| compound | space group | theory | result |
|---|---|---|---|
| (001)-oriented α-BaZn₂As₂ surface | - | RPBE | energy of hydrogen adsorption with the revised Perdew–Burke–Ernzerhof (RPBE) functional -0.07 eV |
| (11-23)-oriented LaMg₃Sb₃ surface | R-3 | RPBE | energy of hydrogen adsorption with the revised Perdew–Burke–Ernzerhof (RPBE) functional 0.96 eV; OH adsorption energy (RPBE) -0.16 eV; RPBE adsorption energy of H relative to that of OH 1.12 eV |
| (211)-oriented Cr₂CoB₂ surface | Immm | RPBE | energy of hydrogen adsorption with the revised Perdew–Burke–Ernzerhof (RPBE) functional -0.58 eV; energy of nitrogen adsorption with the revised Perdew–Burke–Ernzerhof (RPBE) functional -0.83 eV; hydrogen adsorption energy minus nitrogen adsorption energy calculated with the RPBE functional 0.25 eV |
| (001)-oriented Nb₃Te₂ surface | I4/mmm | RPBE | energy of hydrogen adsorption with the revised Perdew–Burke–Ernzerhof (RPBE) functional 0.33 eV |